With DFT-r2SCAN, we obtain for Mg2Se3O8 (C2/c) a constant-volume heat capacity (Cv, 50 K) of 40 J/(mol K), a constant-volume heat capacity (Cv, 100 K) of 101 J/(mol K), a constant-volume heat capacity (Cv, 200 K) of 191 J/(mol K), a constant-volume heat capacity (Cv, 298 K) of 240 J/(mol K), a constant-volume heat capacity (Cv, 600 K) of 296 J/(mol K) and a constant-volume heat capacity (Cv, 1000 K) of 313 J/(mol K).